Computed values

HgInF (P4/nmm)
functional: r²SCAN
worst-axis resistivity scaling figure of merit ρ0 × λ: 125 ×10⁻¹⁶ Ω m²

SrPd₄As₃ (P4/mmm)
functional: r²SCAN
worst-axis resistivity scaling figure of merit ρ0 × λ: 15.1 ×10⁻¹⁶ Ω m²

La₄Ni₂Au (Cc)
functional: r²SCAN
worst-axis resistivity scaling figure of merit ρ0 × λ: 36.0 ×10⁻¹⁶ Ω m²

Zn₃Al₁₂Ge (P4/mmm)
functional: r²SCAN
worst-axis resistivity scaling figure of merit ρ0 × λ: 7.48 ×10⁻¹⁶ Ω m²

Ca8Sb5Te (I-4)
functional: r2SCAN+rVV10
worst-axis resistivity scaling figure of merit ρ0 × λ: 53.4 ×10⁻¹⁶ Ω m²

CaYAu₄ (Amm2)
functional: r²SCAN
worst-axis resistivity scaling figure of merit ρ0 × λ: 22.0 ×10⁻¹⁶ Ω m²

YAuSi3 (P2/m)
functional: r²SCAN
worst-axis resistivity scaling figure of merit ρ0 × λ: 60.2 ×10⁻¹⁶ Ω m²

Ni₂Rh₂IrPt₂ (C2/m)
functional: r²SCAN
worst-axis resistivity scaling figure of merit ρ0 × λ: 10.7 ×10⁻¹⁶ Ω m²
spin polarisation of the current: -36 %